{"compound": "AuBO2", "space_group": "C2/c", "method": "BLYP+D3(BJ)", "remark": "doubtful: it relaxed to a cell whose proportions differ from the given one's by over 8%", "unit-cell volume (Z = 4) [Å³]": 204.5}